## monolayer ZrNCl on HfN(100)
r2SCAN+rVV10 results
rigid work of separation: 1.476 J/m^2
interlayer spacing at the contact: 2.709 Å
WF of the contact: 2.257 eV
vacuum level with the sheet relative to that without it: 2.198 eV

## As2Ge2Te5 [P-3m1, trigonal]
GGA-PBEsol results
calculated largest Eg near the Fermi energy: 0.281 eV
calculated energy of the lowest unoccupied state relative to the highest occupied state: 0.281 eV

## HfNiCu4 [F-43m]
r²SCAN results
mean Bader effective charge QB of Hf: 1.67 e
mean Bader effective charge QB of Ni: -0.34 e
mean Bader effective charge QB of Cu: -0.33 e

## Al3BrGe3Na4O12 [P-43n, cubic]
r2SCAN shifted to the HSE06 gap results
direct optical absorption onset E_onset at 10 μm⁻¹: 6.65 eV
α_direct at λ = 589 nm: 0.00 per μm
η_max of an ideal 0.5 μm thick solar cell (direct transitions only): 0.0 %

## Al2H4O9Si2 [Cc, monoclinic]
HSE results
calculated direct band gap: 7.23 eV
calculated band gap including spin-orbit coupling: 7.14 eV

## Ca5MgSe6 [P-62m, hexagonal]
GGA-PBEsol results
hole effective mass mh* harmonically averaged over directions: 0.397 m0

## C4CuSc8 [I4/m, tetragonal]
r²SCAN results
C_abs/V of a small sphere in water (400–700 nm): 17 μm²/μm³
C_abs/V of a small sphere in water (700–1350 nm): 10 μm²/μm³

## Ag2Ga8Pd [C2/m, monoclinic]
r²SCAN results
principal EFG component Vzz at the Ag site: 5.59 ×10²¹ V/m²
quadrupole asymmetry parameter for silver: 0.36

## Ti8C2N3 [R-3m]
r²SCAN results
net magnetic moment μ: 0.00 μB per atom

## Li3EuMnN3 [R-3]
r²SCAN results
Eu quadrupolar coupling magnitude: 200 MHz
Eu NQR frequency ν_NQR (highest line): 59.9 MHz
principal EFG component Vzz at the Mn site: 2.44 ×10²¹ V/m²
quadrupole asymmetry parameter for manganese: 0.00
Mn quadrupolar coupling magnitude: 19.4 MHz
Mn NQR frequency ν_NQR (highest line): 5.83 MHz

## α-GeSe [Pnma]
optB86b-vdW results
formation energy: -0.25 eV atom⁻¹
lab value: formation enthalpy = -50.3 kJ/mol (298.15 K)

## AlIr2Mn [P4/mmm, tetragonal]
r²SCAN results
formation energy: -0.75 eV atom⁻¹